DFT results

Co₄Nb₈C₉ in C2/m (double counting: fixed, bands: pbesol, kelvin: 600) was studied in PBEsol+DMFT at 600 K with a fixed double counting, where its spectral weight on magnetic ions normalised to the total at the poorer edge of the DMFT energy gap, assigned 0 if there is no gap or a broad band sets it equals 0.00 %.

IrSc₂O₆ in P321 (u: 8.0, double counting: following, bands: r2scan, kelvin: 600) was studied in r2SCAN+DMFT at 600 K with U = 8 eV, where its spectral weight on magnetic ions normalised to the total at the poorer edge of the DMFT energy gap, assigned 0 if there is no gap or a broad band sets it equals 42 %.